tetragonal CrZnTeO6 (space group P42nm, No. 102), temperature: 300 by Boltzmann equation in r²SCAN+U (remark: without scattering by spins) → average lattice thermal conductivity at room temperature (r2SCAN+U) 8.20 W m⁻¹ K⁻¹, minimum over directions of the lattice thermal conductivity κl at room temperature from Boltzmann transport using r2SCAN with a Hubbard U correction 7.35 W m⁻¹ K⁻¹, κL,max/κL,min at room temperature from the r²SCAN+U phonon BTE 1.18